Computed values

Hf2ReB2 [No. 127]; r2SCAN, harmonic, at constant volume; harmonic heat capacity at 298 K by r2SCAN 100.5 J/(mol K)
K2AuPO4 [P21/m]; r2SCAN; isochoric heat capacity (50 K) 50.4 J/(mol K); isochoric heat capacity (100 K) 91.2 J/(mol K); isochoric heat capacity (200 K) 128.8 J/(mol K); isochoric heat capacity (298 K) 150.4 J/(mol K); isochoric heat capacity (600 K) 180.8 J/(mol K); isochoric heat capacity (1000 K) 192.0 J/(mol K)
AuSn4 in which indium replaces 5 of 16 tin atoms; r2SCAN; volume change on forming from the elements -0.17 %; heat of formation -0.1090 eV/atom; energy above competing phases 0.0465 eV/atom
FeRh3 [No. 194]; r2SCAN; energy above hull 20 meV/atom; states at Fermi level 0.70 per eV per atom; unenhanced Sommerfeld coefficient 6.60 mJ/(mol K²); density 11.25 g/cm³
Sc3GeS2 [Immm]; r2SCAN; vibrational entropy (50 K) 7.2 J/(mol K); vibrational entropy (100 K) 38.4 J/(mol K); vibrational entropy (200 K) 108.0 J/(mol K); vibrational entropy (298 K) 159.6 J/(mol K); vibrational entropy (600 K) 259.2 J/(mol K); vibrational entropy (1000 K) 334.8 J/(mol K)
Zr5Co3 [No. 193]; r2SCAN; energy above hull 116 meV/atom; cohesive energy 5.45 eV/atom; states at Fermi level 0.79 per eV per atom; unenhanced Sommerfeld coefficient 14.88 mJ/(mol K²); density 7.33 g/cm³
SrCa7Mn6Fe2O24 [No. 38]; r2SCAN+U; energy above hull 30 meV/atom; states at Fermi level 0.06 per eV per atom; unenhanced Sommerfeld coefficient 5.6 mJ/(mol K²); density 4.70 g/cm³
L12 MnPt3 [Pm-3m]; r2SCAN; heat capacity at constant pressure at 300 K 100.0 J/(mol K); specific heat at 300 K 0.156 J/(g K); electrons part of heat capacity 2.0 J/(mol K)
NiIr [No. 51]; r2SCAN; energy above hull 90 meV/atom; cohesive energy 5.82 eV/atom; states at Fermi level 1.20 per eV per atom; unenhanced Sommerfeld coefficient 5.66 mJ/(mol K²); density 16.73 g/cm³; formation energy with spin-orbit coupling 0.051 eV/atom
FeCo4Ge [No. 12]; PBEsol+DMFT; electronic heat capacity coefficient γ 69.42 mJ/(mol K²)
SrAg2CrF8 [No. 10]; r2SCAN+U; energy above hull 48 meV/atom; states at Fermi level 0.09 per eV per atom; unenhanced Sommerfeld coefficient 2.5 mJ/(mol K²); density 4.99 g/cm³
InGeS3 [No. 162]; r2SCAN+rVV10; isochoric heat capacity (50 K) 29.0 J/(mol K); isochoric heat capacity (100 K) 65.0 J/(mol K); isochoric heat capacity (200 K) 100.5 J/(mol K); isochoric heat capacity (298 K) 112.5 J/(mol K); isochoric heat capacity (600 K) 121.5 J/(mol K); isochoric heat capacity (1000 K) 123.5 J/(mol K)